{"compound": "AlAgTeSe", "space_group": "I2_12_12_1", "method": "r2SCAN+rVV10", "average QTAIM atomic volume of Ag [Å3]": 23.9, "average QTAIM atomic volume of Al [Å3]": 7.2, "average QTAIM atomic volume of Te [Å3]": 42.5, "average QTAIM atomic volume of Se [Å3]": 35.0}
{"compound": "SrHfO3", "space_group": "R-3", "method": "DFT-r2SCAN", "per-axis rms displacement of Sr atoms from equilibrium at 298 K [Å]": 0.088, "per-axis rms displacement of Hf atoms from equilibrium at 298 K [Å]": 0.065, "per-axis rms displacement of O atoms from equilibrium at 298 K [Å]": 0.088}
{"compound": "RhCrCl6", "space_group": "C2", "method": "r2SCAN+U+rVV10 shifted to the HSE06 gap", "refractive index at 589 nm normal to the ab plane": 2.12, "refractive index at 589 nm for light polarized along a": 2.26, "n (E ∥ b, λ = 589 nm)": 2.27}
{"compound": "KOH·H2O", "space_group": "P21/c", "method": "DFT-HSE06", "calculated band gap Eg [eV]": 6.29}
{"compound": "HfCaSb", "space_group": "P4/nmm", "method": "DFT-r2SCAN", "ρ_calc [g/cm³]": 7.199, "avg. NN distance rNN [Å]": 3.083, "lattice parameter a [Å]": 4.343, "unit-cell edge length c [Å]": 8.323, "⟨dNN⟩ (Hf site, 8-fold coordination) [Å]": 3.060}
{"compound": "Ba3Al2Sn2", "space_group": "Immm", "method": "DFT-r2SCAN", "remark": "without LO-TO splitting", "highest-frequency Γ mode without LO–TO splitting [cm^-1]": 370}
{"compound": "Ta2Ba2O7", "space_group": "C2/m", "system": "p-type transport", "method": "HSE06 + SOC", "highest power factor normalised by the relaxation time at 300 K [×10¹⁰ W/(m K² s)]": 10, "highest power factor normalised by the relaxation time at 600 K [×10¹⁰ W/(m K² s)]": 13, "highest power factor normalised by the relaxation time at 900 K [×10¹⁰ W/(m K² s)]": 13}
{"compound": "PdNb2Ta7", "space_group": "P-1", "method": "DFT-r2SCAN", "C11 [GPa]": 264, "C12 [GPa]": 158, "C13 [GPa]": 151, "C22 [GPa]": 275, "C23 [GPa]": 164, "C33 [GPa]": 287}
{"compound": "C4H2Ag2O4", "space_group": "P2_1/c", "method": "r2SCAN+rVV10", "ΔE_hull [meV/atom]": 265, "cohesive energy [eV atom⁻¹]": 4.96, "ρ_calc [g/cm³]": 4.26}
{"compound": "Pt4Ca2Ge3Sb", "space_group": "P-4m2", "method": "DFT-r2SCAN", "magnitude of e²qQ/h at the Sb site [MHz]": 190, "highest Sb NQR frequency [MHz]": 56.9}
{"compound": "LiS8", "space_group": "P-1", "system": "at 1.5 GPa", "method": "rVV10", "lowest ω_opt(Γ) (< 0 if imaginary) [cm^-1]": 38.96}
{"compound": "Ti5AlPb2", "space_group": "P4/mmm", "method": "DFT-r2SCAN", "modulus of rigidity [GPa]": 42, "tensile modulus [GPa]": 108}
{"compound": "ZnPdY2O6", "space_group": "R-3", "method": "PBEsol+DMFT", "calculated band gap Eg [eV]": 2.57}
{"compound": "Ni5Fe2Cr", "space_group": "I4/mmm", "method": "DFT-PBEsol", "remark": "doubtful", "E_form [eV atom⁻¹]": -0.02}
{"compound": "MoTiV2S8", "space_group": "Pmm2", "system": "point defect P_S (next to 2 Mo and 1 V), 12.5% P", "method": "MGGAC", "DOS near EF (about ±0.4 eV) [states/eV per atom]": 0.294, "spin polarization near EF [%]": 14.34, "total magnetic moment per cell [Bohr magnetons]": 1.953, "largest on-site spin moment [Bohr magnetons]": 1.533}
{"compound": "ordered Cd0.2Zn0.8Se", "space_group": "R3m", "system": "point defect Li_Cd", "method": "DD-RSH-CAM", "remark": "further charges may be stable", "(0/−) level relative to the valence band maximum [eV]": 0.53, "(0/−) level's depth below the conduction band minimum [eV]": 1.92}
{"compound": "Sn2RhLa4", "space_group": "P2_1/m", "method": "DFT-r2SCAN", "zz component of the Rh electric-field-gradient tensor in its principal axis system [×10²¹ V/m²]": 23.4, "EFG asymmetry parameter η at the Rh site": 0.43}
{"compound": "Ga2Ba3As4", "space_group": "C2/c", "method": "r2SCAN+rVV10", "zz component of the Ga electric-field-gradient tensor in its principal axis system [×10²¹ V/m²]": -0.42, "EFG asymmetry parameter η at the Ga site": 0.76, "magnitude of e²qQ/h at the Ga site [MHz]": 1.73, "highest Ga NQR frequency [MHz]": 0.942}
{"compound": "Zn7P10", "space_group": "Fdd2", "system": "point defect O_P, site 16b at 0.08 0.25 0.21, in the growth that favours it most", "method": "r2SCAN with HSE06 band edges", "midgap formation energy [eV]": 1.79}
{"compound": "Au2AsPO8", "space_group": "C2", "method": "DFT-r2SCAN", "lowest ω_opt(Γ) (< 0 if imaginary) [cm^-1]": 90.47, "mean high-frequency relative permittivity": 3.933, "directionally averaged long-wavelength refractive index": 1.983}
{"compound": "stannite copper cadmium tin sulphide", "method": "r2SCAN+rVV10", "ρ_calc [g/cm³]": 4.83, "E_hull (compound itself excluded from the hull) [meV/atom]": 7, "cohesive energy [eV atom⁻¹]": 3.70, "lab value": "density = 4.77 g/cm³ (tetragonal, X-ray density)"}
{"compound": "VNbP", "space_group": "P-62m", "method": "DFT-r2SCAN", "bulk modulus [GPa]": 227}
{"compound": "FeCr4V5", "space_group": "P4/mmm", "method": "DFT-r2SCAN", "Js [T]": 0.23, "spin polarization ratio at the Fermi level [%]": -63}
{"compound": "K4GaBr5", "space_group": "I4", "method": "rSCAN", "electron effective mass [m0]": 0.62}